Computed values

Within r²SCAN+rVV10, Te₂Se [R3m, #160] is found to have an rms displacement of Te along c at 298 K of 0.156 Å, an rms displacement of Te perpendicular to c at 298 K of 0.111 Å, an rms displacement of Se along c at 298 K of 0.145 Å and an rms displacement of Se perpendicular to c at 298 K of 0.124 Å.
Within r2SCAN meta-GGA, HfTeO5 [C2/c] is found to have a Hf rms displacement from equilibrium along a, ⟨u_a²⟩^(1/2), at 298 K of 0.050 Å, a √⟨u_b²⟩ of Hf at 298 K of 0.056 Å, an rms displacement of Hf along c at 298 K of 0.063 Å, a Te rms displacement from equilibrium along a, ⟨u_a²⟩^(1/2), at 298 K of 0.044 Å, a √⟨u_b²⟩ of Te at 298 K of 0.048 Å and an rms displacement of Te along c at 298 K of 0.047 Å.
Within r2SCAN meta-GGA, HfZrO₄ [P2₁/c, #14] is found to have an O rms displacement from equilibrium along a, ⟨u_a²⟩^(1/2), at 298 K of 0.076 Å, a √⟨u_b²⟩ of O at 298 K of 0.080 Å and an rms displacement of O along c at 298 K of 0.076 Å.
Ca₂RuO₄ [Pbca, #61] was studied in r2SCAN meta-GGA, where its Ca rms displacement from equilibrium along a, ⟨u_a²⟩^(1/2), at 298 K equals 0.094 Å, its √⟨u_b²⟩ of Ca at 298 K equals 0.087 Å, its rms displacement of Ca along c at 298 K equals 0.072 Å, its Ru rms displacement from equilibrium along a, ⟨u_a²⟩^(1/2), at 298 K equals 0.064 Å, its √⟨u_b²⟩ of Ru at 298 K equals 0.061 Å and its rms displacement of Ru along c at 298 K equals 0.063 Å.